Computed values

According to r2SCAN+rVV10, the (101) surface of ordered Mg$_{0.5}$Zn$_{0.5}$Hf$_{2}$ (space group P4/mmm, tetragonal) (12.2 Å slab) has a theoretical energy band gap of 0.00 eV.
According to MN12-SX, Cu$_{3}$Ge (space group Pm$\bar{3}$m, cubic) (+2.25% shear, axes [001] and [110]) has a theoretical energy band gap of 0.00 eV.
At the r2SCAN+D3(BJ) level, In3GaNSb3 (space group Pm) shows a theoretical energy band gap of 0.00 eV.
According to MN12-SX, Pb4SSe2Te (space group Cccm) has a theoretical energy band gap of 0.94 eV.
At the HSE level, N$_{3}$Nb$_{2}$V$_{4}$ (space group C2, monoclinic) shows a theoretical energy band gap of 0.00 eV.
At the r²SCAN level, CrNa$_{2}$Se$_{6}$Zr$_{2}$ (space group C2/m, monoclinic) shows a theoretical energy band gap of 0.11 eV.
According to r2SCAN+D3(BJ), the (001) surface of B$_{3}$NbSc (space group Cmcm, orthorhombic) (7.8 Å slab) has a theoretical energy band gap of 0.00 eV.
At the r²SCAN level, Cu$_{2}$PTi (space group I4$_{1}$/amd, tetragonal) shows a theoretical energy band gap of 0.00 eV.
According to evGW0@r2SCAN, S$_{2}$SeZn$_{3}$ (space group P6$_{3}$mc, hexagonal) (pressure: 6 GPa) has a theoretical energy band gap of 3.51 eV.
At the rVV10 level, Br$_{4}$SSeSr$_{4}$ (space group C2/m, monoclinic) shows a theoretical energy band gap of 3.32 eV.
At the HSE06+D3(BJ) level, PtS$_{6}$SnTi (space group R3, rhombohedral) (pressure: 6 GPa) shows a theoretical energy band gap of 0.59 eV.
According to r²SCAN, AlRhF6 (space group R-3) has a theoretical energy band gap of 2.48 eV.
At the rSCAN level, cubic HfO$_{3}$Sr shows a theoretical energy band gap of 4.33 eV. Measurements on it find a band gap of 6.1 eV (cubic perovskite).
According to HSE, C$_{2}$KLuO$_{6}$ (space group C2/c, monoclinic) has a theoretical energy band gap of 6.44 eV.
According to HSE, Ba$_{2}$O$_{8}$SrV$_{2}$ (space group R$\bar{3}$m, rhombohedral) has a theoretical energy band gap of 5.38 eV.
According to HSE06+D3(BJ), C$_{2}$H$_{4}$N$_{2}$S$_{2}$ (space group P2$_{1}$/c, monoclinic) (pressure: 1 GPa) has a theoretical energy band gap of 3.21 eV.